compound  symmetry  functional  computed band gap [eV]  observed
MgCl2  Pnma  DFT-HSE06  6.70  MgCl2 (R-3m): band gap = 9.2 eV